Computed values

CuAu-type NiPt; GGA-PBEsol; conventional cell volume (Z = 1): 25.66 Å³
LiCaN (space group P4/nmm); r²SCAN; conventional cell volume (Z = 2): 71.40 Å³; volume per atom: 11.90 Å³
Nb₁₃Pd₃ (space group #38); r²SCAN; conventional cell volume (32 atoms): 557.8 Å³
LiH₃O₂ (space group #12); r2SCAN+D3(BJ); conventional cell volume: 175.0 Å³; number of formula units Z: 4
Cd₄Zn₄Se₇Te (space group #25); Stillinger-Weber (force field); conventional cell volume: 413.5 Å³; number of formula units Z: 1
CuCl₂ (space group #122); r²SCAN; conventional cell volume (12 atoms): 297.4 Å³; volume per atom: 24.78 Å³
CrSi₂ (space group #70); AM05; conventional cell volume (24 atoms): 277.0 Å³; volume per atom: 11.54 Å³
La₂ScIr₄As₃ (space group #115); r²SCAN; conventional cell volume: 190.7 Å³; number of formula units Z: 1; volume per atom: 19.07 Å³
Mg₂Sc₆NO (space group #225); GGA-PBEsol; conventional cell volume (Z = 4): 710.0 Å³
TlAgTe (space group P4/nmm); r²SCAN; conventional cell volume: 178.4 Å³; number of formula units Z: 2
ordered Ga₀.₂₅Al₀.₇₅As₀.₇₅Sb₀.₂₅ (space group #25); r²SCAN; conventional cell volume (8 atoms): 195.3 Å³
SbS₂ (space group #2); r2SCAN+rVV10; conventional cell volume: 289.3 Å³; number of formula units Z: 4
CrRh (space group #51); OFR2; conventional cell volume (Z = 2): 49.55 Å³
Hf₂WAu (space group #65); PET-MAD-S 1.6 (machine-learned potential); conventional cell volume: 149.9 Å³; number of formula units Z: 2
CrC₆O₆ (space group #62); LAK; conventional cell volume (Z = 4): 742.6 Å³
ThPtPb (space group #216); r2SCAN+rVV10; conventional cell volume: 319.1 Å³; number of formula units Z: 4
GeSi₃ (space group #51); r²SCAN; conventional cell volume: 165.7 Å³; number of formula units Z: 2
KTlPb₂Cl₆ (space group #146); r2SCAN+rVV10; conventional cell volume (hexagonal axes, Z = 3): 961.8 Å³
MgNiPdF₆ (space group #102); r2SCAN+U; conventional cell volume: 216.2 Å³; number of atoms in the cell: 18
rhombohedral KNbO₃; PET-OMAD-S (machine-learned potential); conventional cell volume (hexagonal axes): 193.1 Å³; number of atoms in the cell: 15
Cu2Pt (space group Fd-3m); r²SCAN; conventional cell volume: 302.4 Å³; number of formula units Z: 8
Fe₃Al₂ (space group #43); PET-OMat-S (machine-learned potential); conventional cell volume: 499.7 Å³; number of formula units Z: 8
Rb₄ZnCdSiSn (space group #8); MACE-MPA-0 (machine-learned potential); conventional cell volume: 618.6 Å³; number of formula units Z: 2
In3GaP4 (space group P-43m); LDA; conventional cell volume (8 atoms): 187.1 Å³; volume per atom: 23.38 Å³
Ti₅MnBi₂ (space group #140); GGA-PBE; conventional cell volume: 604.8 Å³; number of formula units Z: 4; volume per atom: 18.90 Å³
La₂GdAcO₆ (space group #6); r²SCAN; conventional cell volume (Z = 1): 163.8 Å³
diamond-cubic Ge (space group Fd-3m); GGA-PBEsol; conventional cell volume (8 atoms): 185.3 Å³
LaY2GaO6 (space group Cm); r²SCAN; conventional cell volume: 564.8 Å³; number of formula units Z: 4
SrCdCl₄ (space group #88); r2SCAN+rVV10; conventional cell volume (24 atoms): 640.3 Å³
BaZrO₃ (space group #140); rigid-ion Morse (force field) (remark: doubtful); conventional cell volume: 295.6 Å³; number of formula units Z: 4
ThGe (space group #225); r²SCAN; conventional cell volume: 226.2 Å³; number of atoms in the cell: 8; volume per atom: 28.27 Å³
CaScTiPt₂ (space group #119); r2SCAN+SOC; conventional cell volume: 211.1 Å³; number of atoms in the cell: 10